| Formula | Symmetry | Theory | Result |
|---|---|---|---|
| rhombohedral AgF₃Mg | R3̄c, no. 167 | r2SCAN | strongest infrared line 282 cm-1; strongest infrared line's intensity 398 km/mol; total infrared intensity 1197 km/mol; highest polar longitudinal frequency 567 cm-1 |
| Ca2LaRhPt2Pb3 | Amm2 | r2SCAN | energy of formation -0.82 eV/atom |